First-principles data

mTASK predicts that Y5AlN6 (Cmmm, No. 65) (at the lattice parameters of Sc5AlN6) has a calculated band gap of 0.46 eV.
r2SCAN+U gives FeSnF4 (P2_1/c, No. 14) a distance to the next valence band of its spin of 0.94 eV.
r2SCAN meta-GGA predicts that Mg2Ag7Zn2 (Imm2, No. 44) has a nearest neighbours (Ag–Zn) of 2.58 Å and a nearest neighbours (Mg–Ag) of 2.77 Å.
r2SCAN meta-GGA gives Pr2Mo2C3 (P2_1/c, No. 14) a mean Bader basin volume (Pr) of 20.0 Å³, a mean Bader basin volume (Mo) of 15.5 Å³ and a mean Bader basin volume (C) of 13.9 Å³.
r2SCAN meta-GGA predicts that BaLu2Se4 (Fd-3m, No. 227) has a formation energy of -2.08 eV/atom.
r2SCAN with HSE06 band edges gives a silicon-for-gallium substitution (Si_Ga) in Ga2S3 (Imm2, No. 44) (in the growth limit that most favours this defect) a formation energy with Fermi level at valence band top (charge +1) of -0.45 eV and a formation energy with Fermi level at valence band top (charge -1) of 3.80 eV.
r2SCAN + spin-orbit coupling gives weberite-type Na2Te2O7 (remark: The holes are so heavy that they may hop rather than move in bands, which the calculation assumes) a undoped Seebeck coefficient with scattering by density of states (900 K) of -865 μV/K.
SOGGA predicts that FeZnPb2O6 (R3, No. 146) (uniaxial strain ∥ [0001]: +1.5%) has a density of states within about 0.2 eV of the Fermi level of 0.247 states/eV per atom, a spin polarisation near the Fermi level of -33.11 % and a largest spin moment on one atom of 3.696 μB.
r2SCAN meta-GGA gives RbSc2Ti3N6 (P-3m1, No. 164) a calculated band gap of 0.00 eV.
r2SCAN meta-GGA gives Co21B6Sb2 (Fm-3m) a reflectance (450 nm) of 51 %, a reflectance (550 nm) of 54 %, a reflectance (633 nm) of 56 % and a reflectance (650 nm) of 57 %.
HSE06+BSE gives AlGa2NO7 (Cm, No. 8) a binding energy of the lowest direct exciton of 3.003 eV and an energy of the lowest bright exciton of 3.294 eV.
r2SCAN+rVV10 shifted to the HSE06 gap predicts that Cs2PaI2Cl4 (I4/mmm, No. 139) has an onset of direct absorption at 1 per μm of 4.37 eV, a calculated onset above band gap of 1.08 eV, an onset of direct absorption at 10 per μm of 5.94 eV, a direct absorption at 589 nm of 0.00 per μm and an efficiency of an ideal solar cell 0.5 μm thick by direct absorption of 0.0 %.